{"compound": "BeGa2Si2O8", "space_group": "I41/acd", "method": "DFT-r2SCAN", "net moment per formula unit [μB]": 0.00}
{"compound": "CdZnVO4", "space_group": "P4322", "method": "PBE+U", "remark": "another spin order may be lower", "net moment [μB/formula unit]": 1.00}